Calculated properties

BaSrPI (R3m) was studied in r²SCAN+rVV10, where its Sr–P nearest-neighbor distance equals 3.05 Å, its Ba–P nearest-neighbor distance equals 3.15 Å and its Sr–I nearest-neighbor distance equals 3.52 Å.
NaAc₄Co₃O₁₂ (Im3̄) was studied in r²SCAN+U, where its Co–O nearest-neighbor distance equals 1.81 Å, its Na–O nearest-neighbor distance equals 2.13 Å and its Ac–O nearest-neighbor distance equals 2.78 Å.
La₂ScPt₄Ge₃ (P4̄m2) was studied in r2SCAN, where its Pt–Ge nearest-neighbor distance equals 2.48 Å, its Sc–Pt nearest-neighbor distance equals 2.65 Å and its La–Ge nearest-neighbor distance equals 3.28 Å.
Within r2SCAN, LaNiRhGaSb (P4/nmm) is found to have a Ni–Ga nearest-neighbor distance of 2.46 Å, a Ni–Sb nearest-neighbor distance of 2.49 Å, a Rh–Sb nearest-neighbor distance of 2.63 Å and a La–Ga nearest-neighbor distance of 3.23 Å.
Sr₂Ag₄Zn₃Ga (P4̄m2) was studied in r2SCAN, where its Ag–Zn nearest-neighbor distance equals 2.58 Å, its Ag–Ga nearest-neighbor distance equals 2.64 Å and its Sr–Zn nearest-neighbor distance equals 3.45 Å.
Within r²SCAN+rVV10, C9H12BrNO3S (P-1) is found to have a C–H nearest-neighbor distance of 1.08 Å, a shortest C–C distance of 1.33 Å, a C–O nearest-neighbor distance of 1.44 Å, an O–S nearest-neighbor distance of 1.44 Å, a C–N nearest-neighbor distance of 1.47 Å and a C–Br nearest-neighbor distance of 1.97 Å.
Within r2SCAN, Sc₆Bi₃As₂Te (C2/m) is found to have a Sc–As nearest-neighbor distance of 2.74 Å, a Sc–Bi nearest-neighbor distance of 2.90 Å and a Sc–Te nearest-neighbor distance of 2.93 Å.
Within r²SCAN+U, NpTaO₄ (P2/c) is found to have a Ta–O nearest-neighbor distance of 1.88 Å and a Np–O nearest-neighbor distance of 2.39 Å.
TaNbNiRh (P4mm) was studied in r2SCAN, where its Nb–Ni nearest-neighbor distance equals 2.56 Å and its Ta–Rh nearest-neighbor distance equals 2.65 Å.
La₂MoO₆ (P2₁/c) was studied in r2SCAN, where its Mo–O nearest-neighbor distance equals 1.90 Å and its La–O nearest-neighbor distance equals 2.39 Å.
Within r²SCAN+rVV10, HgIn₂ZrBr₆ (R3) is found to have a Zr–Br nearest-neighbor distance of 2.61 Å, an In–Br nearest-neighbor distance of 3.18 Å and a Hg–In nearest-neighbor distance of 3.29 Å.
Within r2SCAN, ZrAgInSn (Pmmm) is found to have an Ag–In nearest-neighbor distance of 3.03 Å and a Zr–Sn nearest-neighbor distance of 3.03 Å.
Within r²SCAN+rVV10, Tl6SI4 (P4/mnc) is found to have a Tl–S nearest-neighbor distance of 2.89 Å and a Tl–I nearest-neighbor distance of 3.45 Å.
Rb₂CeNp₂S₆ (C2/m) was studied in r²SCAN+rVV10, where its Ce–S nearest-neighbor distance equals 2.77 Å, its Np–S nearest-neighbor distance equals 2.78 Å and its Rb–S nearest-neighbor distance equals 3.36 Å.
Within r2SCAN, Y2ScRhGa3Si2 (Amm2) is found to have a Ga–Si nearest-neighbor distance of 2.59 Å, a Rh–Ga nearest-neighbor distance of 2.60 Å, a Sc–Rh nearest-neighbor distance of 2.70 Å and an Y–Rh nearest-neighbor distance of 2.85 Å.
Within r²SCAN+rVV10, TlOsCl₅ (P1̄) is found to have an Os–Cl nearest-neighbor distance of 2.30 Å and a Tl–Cl nearest-neighbor distance of 3.24 Å.
Fe₁₃O₁₅ (P1̄) was studied in r²SCAN+U, where its Fe–O nearest-neighbor distance equals 1.93 Å.
Within r2SCAN, alpha-Li₂MnSnS₄ is found to have a Sn–S nearest-neighbor distance of 2.40 Å, a Mn–S nearest-neighbor distance of 2.41 Å and a Li–S nearest-neighbor distance of 2.42 Å.
Within r²SCAN+rVV10, Li₂CuPuCl₈ (P1̄) is found to have a Cu–Cl nearest-neighbor distance of 2.30 Å, a Li–Cl nearest-neighbor distance of 2.44 Å and a Pu–Cl nearest-neighbor distance of 2.57 Å.
LiAg₂Ge (Fm3̄m) was studied in r2SCAN, where its Ag–Ge nearest-neighbor distance equals 2.75 Å and its Li–Ag nearest-neighbor distance equals 2.75 Å.
Rb₄Sm₃BiSe₈ (R3̄m) was studied in r²SCAN+rVV10, where its Sm–Se nearest-neighbor distance equals 2.94 Å, its Bi–Se nearest-neighbor distance equals 2.96 Å and its Rb–Se nearest-neighbor distance equals 3.40 Å.
MnGaAlSe₄ (I4̄) was studied in r²SCAN+rVV10, where its Al–Se nearest-neighbor distance equals 2.40 Å, its Ga–Se nearest-neighbor distance equals 2.41 Å and its Mn–Se nearest-neighbor distance equals 2.54 Å.
Cs₂WBr₄Cl₂ (C2/m) was studied in r²SCAN+U+rVV10, where its W–Cl nearest-neighbor distance equals 2.38 Å, its W–Br nearest-neighbor distance equals 2.57 Å and its Cs–Br nearest-neighbor distance equals 3.65 Å.
Ag₃SiF₇ (Cm) was studied in r2SCAN, where its Si–F nearest-neighbor distance equals 1.67 Å and its Ag–F nearest-neighbor distance equals 2.22 Å.